Computed values

DFT (r2SCAN) predicts that monoclinic V4Rh (No. 12) has a density ρ of 7.70 g cm⁻³, a formation energy with respect to competing phases of 54 meV/atom, a cohesive energy per atom of 5.08 eV per atom and a density of states at the Fermi energy of 0.69 per eV per atom.
r2SCAN+U gives cobalt yellow (K3Co(NO2)6) a stiffness matrix element C11 of 60.4 GPa, a stiffness matrix element C12 of 10.1 GPa and a stiffness matrix element C44 of 10.9 GPa.
r2SCAN+rVV10 gives rhombohedral CsC6 (No. 166) a G of 74 GPa and a Young's modulus of 184 GPa.
DFT (r2SCAN) predicts that trigonal MgZrAu2Zn2 (No. 164) has a bulk resistivity times mean free path along the axis where the product is largest of 12.4 ×10⁻¹⁶ Ω m².